Computed values

harmonic phonons in HSE06 (as a correction to r2SCAN's, with PBEsol+U's Born charges) run on Sr2MnWO6 (P21/c), element: O finished: ratio of the lowest phonon gap's upper edge to its lower (1 if there is no gap) by HSE06 = 1.11, zero-point energy by HSE06 = 57.5 meV per atom, vibrational entropy at 298 K by HSE06 = 237 J/(mol K), harmonic heat capacity at 298 K by HSE06 = 201 J/(mol K), mean frequency of O's phonons by HSE06 = 409 cm⁻¹, mean force constant of O by HSE06 = 195 N/m
harmonic phonons in HSE06 (as a correction to r2SCAN's) run on PbMg2O4 (Fd-3m) finished: ratio of the lowest phonon gap's upper edge to its lower (1 if there is no gap) by HSE06 = 1.13, zero-point energy by HSE06 = 67.1 meV per atom, vibrational entropy at 298 K by HSE06 = 126.7 J/(mol K), harmonic heat capacity at 298 K by HSE06 = 133.7 J/(mol K)
harmonic phonons in HSE06 (with PBEsol+U's Born charges) run on SnV2O6 (P42/mnm), element: O finished: ratio of the lowest phonon gap's upper edge to its lower (1 if there is no gap) by HSE06 = 1, zero-point energy by HSE06 = 74.0 meV per atom, vibrational entropy at 298 K by HSE06 = 145.8 J/(mol K), harmonic heat capacity at 298 K by HSE06 = 163.8 J/(mol K), mean frequency of O's phonons by HSE06 = 464 cm⁻¹, mean force constant of O by HSE06 = 233 N/m
harmonic phonons in HSE06 (as a correction to r2SCAN's) run on Be3SiO5 (P-1) finished: ratio of the lowest phonon gap's upper edge to its lower (1 if there is no gap) by HSE06 = 1, zero-point energy by HSE06 = 111.8 meV per atom, vibrational entropy at 298 K by HSE06 = 82.8 J/(mol K), harmonic heat capacity at 298 K by HSE06 = 121.5 J/(mol K)
harmonic phonons in HSE06 (as a correction to r2SCAN's) run on Sc2WO6 (P321), element: O finished: ratio of the lowest phonon gap's upper edge to its lower (1 if there is no gap) by HSE06 = 1.07, zero-point energy by HSE06 = 71.6 meV per atom, vibrational entropy at 298 K by HSE06 = 157.5 J/(mol K), harmonic heat capacity at 298 K by HSE06 = 166.5 J/(mol K), mean frequency of O's phonons by HSE06 = 459 cm⁻¹, mean force constant of O by HSE06 = 232 N/m
harmonic phonons in HSE06 (as a correction to r2SCAN's) run on delafossite CuGaO2 (R-3m), element: Cu finished: ratio of the lowest phonon gap's upper edge to its lower (1 if there is no gap) by HSE06 = 1.12, zero-point energy by HSE06 = 65.0 meV per atom, vibrational entropy at 298 K by HSE06 = 81.2 J/(mol K), harmonic heat capacity at 298 K by HSE06 = 76.8 J/(mol K), mean frequency of Cu's vibrations by HSE06 = 169 cm⁻¹, mean force constant of Cu by HSE06 = 170 N/m [experiment: standard entropy = 83.3 J/(mol K) (298 K)]
harmonic phonons in HSE06 (as a correction to r2SCAN's) run on LiH (F-43m) finished: ratio of the lowest phonon gap's upper edge to its lower (1 if there is no gap) by HSE06 = 1.85, zero-point energy by HSE06 = 118.0 meV per atom, vibrational entropy at 298 K by HSE06 = 20.8 J/(mol K), harmonic heat capacity at 298 K by HSE06 = 26.2 J/(mol K) [experiment: LiH (Fm-3m): standard entropy = 20.01 J/(mol K) (298 K), heat capacity = 27.9 J/(mol K) (298.15 K)]
harmonic phonons in HSE06 (as a correction to r2SCAN's) run on TiGeO4 (Cmmm) finished: ratio of the lowest phonon gap's upper edge to its lower (1 if there is no gap) by HSE06 = 1, zero-point energy by HSE06 = 78.7 meV per atom, vibrational entropy at 298 K by HSE06 = 87.6 J/(mol K), harmonic heat capacity at 298 K by HSE06 = 105.6 J/(mol K)
harmonic phonons in HSE06 (as a correction to r2SCAN's) run on α-TeO2, element: O finished: ratio of the lowest phonon gap's upper edge to its lower (1 if there is no gap) by HSE06 = 1.46, zero-point energy by HSE06 = 61.1 meV per atom, vibrational entropy at 298 K by HSE06 = 70.2 J/(mol K), harmonic heat capacity at 298 K by HSE06 = 59.1 J/(mol K), mean frequency of O's phonons by HSE06 = 403 cm⁻¹, mean force constant of O by HSE06 = 200 N/m [experiment: standard entropy = 17.7 cal/(mol K) (298 K), heat capacity = 63.99 J/(mol K) (tetragonal, 298 K)]
harmonic phonons in HSE06 (as a correction to r2SCAN's) run on Si4B12O13 (P-3m1) finished: ratio of the lowest phonon gap's upper edge to its lower (1 if there is no gap) by HSE06 = 1.06, zero-point energy by HSE06 = 123.3 meV per atom, vibrational entropy at 298 K by HSE06 = 290 J/(mol K), harmonic heat capacity at 298 K by HSE06 = 365 J/(mol K)
harmonic phonons in HSE06 (as a correction to r2SCAN's) run on TlPbZrTaO6 (Aem2), element: Zr finished: ratio of the lowest phonon gap's upper edge to its lower (1 if there is no gap) by HSE06 = 1.14, zero-point energy by HSE06 = 52.1 meV per atom, vibrational entropy at 298 K by HSE06 = 275 J/(mol K), harmonic heat capacity at 298 K by HSE06 = 207 J/(mol K), mean frequency of Zr's vibrations by HSE06 = 214 cm⁻¹, mean force constant of Zr by HSE06 = 298 N/m
harmonic phonons in HSE06 (as a correction to r2SCAN's) run on Ca3WO6 (R-3), element: O finished: ratio of the lowest phonon gap's upper edge to its lower (1 if there is no gap) by HSE06 = 1.05, zero-point energy by HSE06 = 64.6 meV per atom, vibrational entropy at 298 K by HSE06 = 192 J/(mol K), harmonic heat capacity at 298 K by HSE06 = 194 J/(mol K), mean frequency of O's phonons by HSE06 = 430 cm⁻¹, mean force constant of O by HSE06 = 205 N/m
harmonic phonons in HSE06 (as a correction to r2SCAN's) run on zircon-type ScVO4, element: V finished: ratio of the lowest phonon gap's upper edge to its lower (1 if there is no gap) by HSE06 = 1.49, zero-point energy by HSE06 = 75.4 meV per atom, vibrational entropy at 298 K by HSE06 = 109.8 J/(mol K), harmonic heat capacity at 298 K by HSE06 = 108.6 J/(mol K), mean frequency of V's vibrations by HSE06 = 438 cm⁻¹, mean force constant of V by HSE06 = 849 N/m
harmonic phonons in HSE06 (as a correction to r2SCAN's) run on Mg3WO6 (R-3), element: O finished: ratio of the lowest phonon gap's upper edge to its lower (1 if there is no gap) by HSE06 = 1.09, zero-point energy by HSE06 = 71.6 meV per atom, vibrational entropy at 298 K by HSE06 = 173 J/(mol K), harmonic heat capacity at 298 K by HSE06 = 185 J/(mol K), mean frequency of O's phonons by HSE06 = 459 cm⁻¹, mean force constant of O by HSE06 = 240 N/m
harmonic phonons in HSE06 (as a correction to r2SCAN's) run on LiAlH4 (Cmmm) finished: ratio of the lowest phonon gap's upper edge to its lower (1 if there is no gap) by HSE06 = 1.02, zero-point energy by HSE06 = 153.0 meV per atom, vibrational entropy at 298 K by HSE06 = 57.0 J/(mol K), harmonic heat capacity at 298 K by HSE06 = 64.8 J/(mol K) [experiment: LiAlH4 (P21/c): standard entropy = 78.7 J/(mol K) (298 K), heat capacity = 83.2 J/(mol K) (single crystal, 298 K)]
harmonic phonons in HSE06 (as a correction to r2SCAN's) run on Ba3Sr4O7 (R-3m), element: Ba finished: ratio of the lowest phonon gap's upper edge to its lower (1 if there is no gap) by HSE06 = 1, zero-point energy by HSE06 = 35.8 meV per atom, vibrational entropy at 298 K by HSE06 = 438 J/(mol K), harmonic heat capacity at 298 K by HSE06 = 321 J/(mol K), mean frequency of Ba's vibrations by HSE06 = 100 cm⁻¹, mean force constant of Ba by HSE06 = 97.8 N/m
harmonic phonons in HSE06 (as a correction to r2SCAN's) run on Mg2Ge3O8 (P4332), element: O finished: ratio of the lowest phonon gap's upper edge to its lower (1 if there is no gap) by HSE06 = 1.04, zero-point energy by HSE06 = 80.8 meV per atom, vibrational entropy at 298 K by HSE06 = 187 J/(mol K), harmonic heat capacity at 298 K by HSE06 = 225 J/(mol K), mean frequency of O's phonons by HSE06 = 511 cm⁻¹, mean force constant of O by HSE06 = 281 N/m
harmonic phonons in HSE06 (as a correction to r2SCAN's) run on MgHfO3 (R-3), element: O finished: ratio of the lowest phonon gap's upper edge to its lower (1 if there is no gap) by HSE06 = 1, zero-point energy by HSE06 = 67.7 meV per atom, vibrational entropy at 298 K by HSE06 = 90.0 J/(mol K), harmonic heat capacity at 298 K by HSE06 = 95.0 J/(mol K), mean frequency of O's phonons by HSE06 = 451 cm⁻¹, mean force constant of O by HSE06 = 213 N/m
harmonic phonons in HSE06 (as a correction to r2SCAN's) run on ZnSn(BO3)2 (R-3), element: Sn finished: ratio of the lowest phonon gap's upper edge to its lower (1 if there is no gap) by HSE06 = 1.3, zero-point energy by HSE06 = 100.5 meV per atom, vibrational entropy at 298 K by HSE06 = 144 J/(mol K), harmonic heat capacity at 298 K by HSE06 = 155 J/(mol K), mean frequency of Sn's vibrations by HSE06 = 209 cm⁻¹, mean force constant of Sn by HSE06 = 426 N/m
harmonic phonons in HSE06 (as a correction to r2SCAN's) run on phenacite (Be2SiO4) finished: ratio of the lowest phonon gap's upper edge to its lower (1 if there is no gap) by HSE06 = 1.02, zero-point energy by HSE06 = 111.6 meV per atom, vibrational entropy at 298 K by HSE06 = 63.0 J/(mol K), harmonic heat capacity at 298 K by HSE06 = 93.8 J/(mol K) [experiment: standard entropy = 64.5 J/(mol K) (phenakite, 298.15 K), heat capacity = 95.8 J/(mol K) (phenakite, 298 K)]
harmonic phonons in HSE06 (as a correction to r2SCAN's) run on GeO2 (Pbcn), element: Ge finished: ratio of the lowest phonon gap's upper edge to its lower (1 if there is no gap) by HSE06 = 1, zero-point energy by HSE06 = 85.5 meV per atom, vibrational entropy at 298 K by HSE06 = 39.3 J/(mol K), harmonic heat capacity at 298 K by HSE06 = 50.1 J/(mol K), mean frequency of Ge's vibrations by HSE06 = 289 cm⁻¹, mean force constant of Ge by HSE06 = 440 N/m [experiment: GeO2 (hexagonal, P3121): heat capacity = 12.45 cal/(mol K) (298.15 K); GeO2 (phase not stated): standard entropy = 55 J/(mol K) (298 K)]
harmonic phonons in HSE06 (as a correction to r2SCAN's) run on SrIr2O4 (Pnma), element: Sr finished: ratio of the lowest phonon gap's upper edge to its lower (1 if there is no gap) by HSE06 = 1.13, zero-point energy by HSE06 = 68.7 meV per atom, vibrational entropy at 298 K by HSE06 = 130.9 J/(mol K), harmonic heat capacity at 298 K by HSE06 = 130.9 J/(mol K), mean frequency of Sr's vibrations by HSE06 = 164 cm⁻¹, mean force constant of Sr by HSE06 = 154 N/m
harmonic phonons in HSE06 (as a correction to r2SCAN's) run on AlVO4 (P3121), element: V (remark: relaxed again to a volume 9% larger than its try's) finished: ratio of the lowest phonon gap's upper edge to its lower (1 if there is no gap) by HSE06 = 1.08, zero-point energy by HSE06 = 84.8 meV per atom, vibrational entropy at 298 K by HSE06 = 114.6 J/(mol K), harmonic heat capacity at 298 K by HSE06 = 101.4 J/(mol K), mean frequency of V's vibrations by HSE06 = 446 cm⁻¹, mean force constant of V by HSE06 = 901 N/m
harmonic phonons in HSE06 (as a correction to r2SCAN's) run on AcNbO4 (I41/a), element: O finished: ratio of the lowest phonon gap's upper edge to its lower (1 if there is no gap) by HSE06 = 1.43, zero-point energy by HSE06 = 62.1 meV per atom, vibrational entropy at 298 K by HSE06 = 139.8 J/(mol K), harmonic heat capacity at 298 K by HSE06 = 117.0 J/(mol K), mean frequency of O's phonons by HSE06 = 407 cm⁻¹, mean force constant of O by HSE06 = 205 N/m
harmonic phonons in HSE06 (as a correction to r2SCAN's) run on LiPN2 (I-42d) finished: ratio of the lowest phonon gap's upper edge to its lower (1 if there is no gap) by HSE06 = 1.1, zero-point energy by HSE06 = 108.6 meV per atom, vibrational entropy at 298 K by HSE06 = 38.8 J/(mol K), harmonic heat capacity at 298 K by HSE06 = 56.4 J/(mol K)